r2SCAN+rVV10 with HSE06 band edges gives AlInP2(112) [zincblende (110)] covered by ZnGa2O4(110) a VBM of ZnGa2O4 relative to AlInP2 of -2.63 eV and a CBM of ZnGa2O4 relative to AlInP2 of -0.40 eV. r2SCAN+D3(BJ) gives HfTa2Pt2S10 (C2/m) (+0.75% equibiaxial strain in (100)) a frequency of the lowest Γ-point optical mode (negative values denote imaginary frequencies) of 44.56 cm^-1. r²SCAN predicts that Mg6Rh5 (Immm) has a small-sphere absorption in water over the 400–700 nm range of 24 μm²/μm³ and a small-sphere absorption in water over the 700–1350 nm range of 6.1 μm²/μm³. MACE-MPA-0 (machine-learned potential) predicts that Ba2TiCuN (P4/mmm) has a frequency of the lowest Γ-point optical mode (negative values denote imaginary frequencies) of -35.77 cm^-1.